Computed values

At the DFT (r2SCAN) level, CaLaN3 [No. 63] shows a net moment m per formula unit of 0.00 μB.